First-principles data

formula, space group, functional, result, observed
Ho4GaSbS9, Aea2, r2SCAN, "hole effective mass along the a axis 1.4 mₑ; m*h,b 2.4 mₑ; effective mass of holes in the c direction 5.6 mₑ", -
Na2DySbTe4, P2/m, r2SCAN+rVV10, "m* of holes at 10° from the a-axis 0.16 mₑ; m* of holes at 10° from the normal to (001) 0.74 mₑ; m*h,b 0.86 mₑ", -
Bi2O3, P63mc, r2SCAN, ab-plane hole mass 4.2 mₑ; effective mass of holes in the c direction 1.1 mₑ, -
Na2PtTeO6, P-31c, r2SCAN, ab-plane hole mass 9.6 mₑ; effective mass of holes in the c direction 34 mₑ, -
Cs2PtH4, P42/mnm, r2SCAN, ab-plane hole mass 24 mₑ; effective mass of holes in the c direction 11 mₑ, -
LiHg2GaS4, I-42m, r2SCAN, ab-plane hole mass 0.85 mₑ; effective mass of holes in the c direction 0.94 mₑ, -
CuFeF6, R-3, r2SCAN+U, ab-plane hole mass 2.6 mₑ; effective mass of holes in the c direction 3.3 mₑ, -
LuAg5F8, I-4, r2SCAN, ab-plane hole mass 3.7 mₑ, -
Ba2Mn2O5, Pbam, r2SCAN+U, "hole effective mass along the a axis 2.1 mₑ; effective mass of holes in the c direction 4.2 mₑ; m*h,b 4.3 mₑ", -
ZnO, Pnma, r2SCAN, "m*h,b 0.87 mₑ; hole effective mass along the a axis 1.2 mₑ; effective mass of holes in the c direction 4.7 mₑ", "ZnO (P63mc): hole mass = 0.59 m_e (in the basal plane, polaron mass); ZnO (wurtzite, P63mc): hole mass = 0.59 m_e (along c, B valence band)"
ZnPuCl6, P-31m, r2SCAN+rVV10, ab-plane hole mass 24 mₑ; effective mass of holes in the c direction 1.1 mₑ, -
Na2YAcS4, P2/m, r2SCAN+rVV10, "mh* (2° from a*) 1.2 mₑ; hole effective mass at 2° from the c axis 2.1 mₑ; m*h,b 2.5 mₑ", -
Sc2O2IBr, C2/m, r2SCAN+rVV10, "m*h,b 0.26 mₑ; m* of holes at 18° from the normal to (001) 6.0 mₑ; m* of holes at 18° from the a-axis 18 mₑ", -
Zr2FePtSb2, I-42d, r2SCAN, ab-plane hole mass 1.2 mₑ; effective mass of holes in the c direction 6.5 mₑ, -
TlPb2BrF4, P4/mmm, r2SCAN, ab-plane hole mass 2.0 mₑ; effective mass of holes in the c direction 4.3 mₑ, -
LiVO(CO3), P21/c, r2SCAN+U, hole effective mass along the a axis 4.9 mₑ, -
MnZrNbO6, P42nm, r2SCAN+U, ab-plane hole mass 4.0 mₑ; effective mass of holes in the c direction 10 mₑ, -
Rb2LiLaBr6, P21/c, r2SCAN+rVV10, "effective hole mass along the ab-plane normal 3.4 mₑ; m*h,b 5.7 mₑ; hole effective mass along the a axis 5.7 mₑ", -
Sr2CoO4, Cmce, r2SCAN+U, "m*h,b 0.91 mₑ; effective mass of holes in the c direction 0.95 mₑ; hole effective mass along the a axis 2.8 mₑ", -
NpH2Br8, C2/m, r2SCAN+rVV10, "m*h,b 0.98 mₑ; m* of holes at 6° from the a-axis 3.8 mₑ; m* of holes at 6° from the normal to (001) 33 mₑ", -
CsNaCoBr4, P21/m, r2SCAN+U+rVV10, "m*h,b 3.2 mₑ; m* of holes at 3° from the a-axis 7.4 mₑ; m* of holes at 3° from the normal to (001) 42 mₑ", -
layered LiFeO2, R-3m, r2SCAN+U, ab-plane hole mass 1.9 mₑ, -
(H3O)F, Pnma, r2SCAN+rVV10, "effective mass of holes in the c direction 4.2 mₑ; m*h,b 5.3 mₑ; hole effective mass along the a axis 10 mₑ", -
Y2NCl3, Pbcn, r2SCAN, "effective mass of holes in the c direction 1.8 mₑ; m*h,b 4.1 mₑ; hole effective mass along the a axis 4.5 mₑ", -
Pd2OCl2, I41/amd, r2SCAN, ab-plane hole mass 2.1 mₑ; effective mass of holes in the c direction 1.5 mₑ, -
YBiWO6, P-31c, r2SCAN, ab-plane hole mass 0.53 mₑ; effective mass of holes in the c direction 0.68 mₑ, -
Ca4ZrTi3Si4O20, P-1, r2SCAN, mh* (5° from a*) 2.0 mₑ; hole effective mass at 7° from the b axis 5.5 mₑ; hole effective mass at 5° from the c axis 33 mₑ, -
Pb2MgO2Cl2, C2/m, r2SCAN+rVV10, "m* of holes at 7° from the normal to (001) 1.5 mₑ; m*h,b 2.8 mₑ; m* of holes at 7° from the a-axis 4.7 mₑ", -
BaHgGa2Cl8, R-3, r2SCAN+rVV10, ab-plane hole mass 6.3 mₑ, -
Rb2TiF8, C2/m, r2SCAN, "hole effective mass along the a axis 7.7 mₑ; m*h,b 8.5 mₑ; effective hole mass along the ab-plane normal 43 mₑ", -
K2TaCl4F2, C2/m, r2SCAN+rVV10, "m*h,b 29 mₑ; effective hole mass along the ab-plane normal 30 mₑ", -
KSr2NbO5, Immm, r2SCAN, "m*h,b 1.4 mₑ; effective mass of holes in the c direction 12 mₑ; hole effective mass along the a axis 17 mₑ", -